Calculated properties

Within r2SCAN+rVV10, KI(100) [Fm-3m] covered by ZrN(100) [Fm-3m] (remark: this method failed a lab check: work of separation) is found to have a work of separation of 0.38 J/m².
Within r2SCAN+rVV10, Ia-3 Dy2O3(110) on Ia-3 Y2O3(110) is found to have a work of separation of 3.09 J/m², a shortest distance across of 2.24 Å and an interface dipole of -0.103 eV.
Within r2SCAN+rVV10, Mg3NF3(100) [Pm-3m] covered by MnPt(001) [P4/mmm] (remark: this method failed a lab check: work of separation) is found to have a work of separation of 1.77 J/m².
MgAl2O4(111) [Fd-3m] covered by RbAgO(100) [I4/mmm] was studied in r2SCAN+rVV10, where its work of separation equals 2.25 J/m², its shortest distance across equals 1.70 Å and its interface dipole equals 0.07 eV.
Within r2SCAN+rVV10, RbI(110) [Fm-3m] covered by CdZnTe2(112) [P-4m2] [zincblende (110)] is found to have a work of separation of 0.20 J/m², a shortest distance across of 2.74 Å and an interface dipole of 0.68 eV.
Within r2SCAN+rVV10, KMgF3(100) [Pm-3m] covered by HfSiO4(100) [I4_1/amd] is found to have a work of separation of 1.17 J/m², a shortest distance across of 1.92 Å and an interface dipole of 1.79 eV.
Within r2SCAN+rVV10, P6/mmm NbAu2(11-20) on P213 ZrOS(110) (remark: this method failed a lab check: work of separation) is found to have a work of separation of 1.96 J/m².
P-4m2 AlGaAs2(100) [zincblende (110)] on Immm RbO(001) was studied in r2SCAN+rVV10, where its work of separation equals 0.41 J/m², its shortest distance across equals 3.55 Å and its interface dipole equals 3.01 eV.
Ti2AlC(0001) [P6_3/mmc] covered by C(0001) [P6_3/mmc] was studied in r2SCAN+rVV10, where its work of separation equals 2.24 J/m², its shortest distance across equals 2.20 Å and its contact potential equals -0.632 eV.
MgF2(110) [P4_2/mnm] covered by LiAlGe(110) [F-43m] was studied in r2SCAN+rVV10, where its work of separation equals 0.513 J/m², its shortest distance across equals 1.81 Å and its interface dipole equals -0.0567 eV.
La2TiO5(001) [Pnma] covered by KZnF3(110) [Pm-3m], fit 2 was studied in r2SCAN+rVV10, where its work of separation equals 1.14 J/m², its shortest distance across equals 1.95 Å and its interface dipole equals 1.59 eV.
Cmc21 MoP2(010) on I4/mcm W5Si3(100) was studied in r2SCAN+rVV10, where its work of separation equals 2.11 J/m², its shortest distance across equals 2.36 Å and its contact potential equals 0.55 eV.
Within r2SCAN+rVV10, ZrSi2(010) [Cmcm] covered by HoTl(100) [Pm-3m] is found to have a work of separation of 4.52 J/m², a shortest distance across of 2.90 Å and a contact potential of -1.93 eV.
Within r2SCAN+rVV10, Tl(0001) on Ga2O3(100) (β-gallia structure) (remark: this method failed a lab check: a work of adhesion's change between two substrates) is found to have a work of separation of 0.54 J/m², a work of adhesion (at most twice the metal's surface energy) of 0.54 J/m² and a contact angle of 82 degrees.
Li2PdO2(001) [Immm] covered by Ba2TiO4(001) [P2_1/c] was studied in r2SCAN+rVV10, where its work of separation equals 0.92 J/m², its shortest distance across equals 1.86 Å and its interface dipole equals -0.17 eV.
InP(100) [F-43m] covered by BaSnO3(100) [Pm-3m], fit 2 was studied in r2SCAN+rVV10, where its work of separation equals 1.48 J/m², its shortest distance across equals 2.16 Å and its interface dipole equals -0.238 eV.